Simulation summary

At the DFT-r2SCAN level, FeN2Na2 (space group Ibam) shows an average QTAIM atomic volume of Na of 8.8 Å^3, an average QTAIM atomic volume of Fe of 10.0 Å^3 and an average QTAIM atomic volume of N of 18.5 Å^3. According to DFT-r2SCAN, Au3O12Sc4Sr (space group Im-3) has an average QTAIM atomic volume of Sr of 15.4 Å^3, an average QTAIM atomic volume of Au of 15.9 Å^3, an average QTAIM atomic volume of Sc of 8.3 Å^3 and an average QTAIM atomic volume of O of 12.2 Å^3. At the DFT-r2SCAN level, CaGa3Th (space group Cmcm) shows an average QTAIM atomic volume of Ca of 15.7 Å^3, an average QTAIM atomic volume of Th of 25.5 Å^3 and an average QTAIM atomic volume of Ga of 25.7 Å^3. At the DFT-r2SCAN level, Ta10W (space group C2/m) shows an average QTAIM atomic volume of Ta of 17.5 Å^3 and an average QTAIM atomic volume of W of 20.5 Å^3. According to r²SCAN+U, CaF8Na2Np (space group I-4m2) has an average QTAIM atomic volume of Na of 8.1 Å^3, an average QTAIM atomic volume of Ca of 11.4 Å^3, an average QTAIM atomic volume of Np of 15.5 Å^3 and an average QTAIM atomic volume of F of 14.7 Å^3. According to r²SCAN+U, TlScPuBr6 (space group P-31c) has an average QTAIM atomic volume of Tl of 34.5 Å^3, an average QTAIM atomic volume of Sc of 10.9 Å^3, an average QTAIM atomic volume of Pu of 24.5 Å^3 and an average QTAIM atomic volume of Br of 41.5 Å^3. At the DFT-r2SCAN level, GeN2SSc4 (space group P-6m2) shows an average QTAIM atomic volume of Sc of 10.0 Å^3, an average QTAIM atomic volume of Ge of 27.0 Å^3, an average QTAIM atomic volume of N of 15.1 Å^3 and an average QTAIM atomic volume of S of 21.8 Å^3. At the DFT-r2SCAN level, Ce5Al (space group P6/mmm) shows an average QTAIM atomic volume of Ce of 26.5 Å^3 and an average QTAIM atomic volume of Al of 24.0 Å^3. According to r²SCAN+rVV10, C10H8FeN4O2 (space group P-1) has an average QTAIM atomic volume of Fe of 11.9 Å^3, an average QTAIM atomic volume of C of 10.5 Å^3, an average QTAIM atomic volume of O of 16.1 Å^3, an average QTAIM atomic volume of N of 13.5 Å^3 and an average QTAIM atomic volume of H of 6.2 Å^3. According to r²SCAN+U, AcMn2O6Tl (space group Imm2) has an average QTAIM atomic volume of Tl of 17.0 Å^3, an average QTAIM atomic volume of Mn of 7.3 Å^3, an average QTAIM atomic volume of Ac of 19.4 Å^3 and an average QTAIM atomic volume of O of 11.5 Å^3. According to r²SCAN+rVV10, I6PoRb2 (space group I4/m) has an average QTAIM atomic volume of Rb of 31.8 Å^3, an average QTAIM atomic volume of Po of 24.0 Å^3 and an average QTAIM atomic volume of I of 51.0 Å^3. According to DFT-r2SCAN, N2PuSr (space group R-3m) has an average QTAIM atomic volume of Sr of 17.3 Å^3, an average QTAIM atomic volume of Pu of 17.4 Å^3 and an average QTAIM atomic volume of N of 15.7 Å^3.